Computed values

Co2Sm3Ge3 (space group Cmcm); r²SCAN (remark: 4f moments left out); volume scaling exponent of the magnetic moment 1.22; K 88.5 GPa
Sc5Se4 (space group I4/m); r²SCAN; volume scaling exponent of the magnetic moment 4.22; K 62.7 GPa
Co3Mn2Si (space group Cmmm); r²SCAN; volume scaling exponent of the magnetic moment 0.41; K 210 GPa
Fe3Ti3Ge2Si (space group P-62m); r²SCAN; volume scaling exponent of the magnetic moment 2.03; K 148 GPa
Pr2Co2Al (space group Immm); r²SCAN (remark: 4f moments left out); volume scaling exponent of the magnetic moment 1.49; K 69.3 GPa
Fe3Ta2Sc (space group P4/mmm); r²SCAN; volume scaling exponent of the magnetic moment 2.51; K 158 GPa
AuFeZr4 (space group P4/mcc); r²SCAN; volume scaling exponent of the magnetic moment 4.47; K 108 GPa
VTaGe (space group P4/nmm); r²SCAN; volume scaling exponent of the magnetic moment 15.8; K 195 GPa